{"formula": "Mg₂TiN₂F₂", "sg": "No. 166", "xc": "HSE06+D3", "remark": "with a line 75% as strong at 754 cm⁻¹", "HSE06 Raman shift of the most intense line [cm⁻¹]": 514}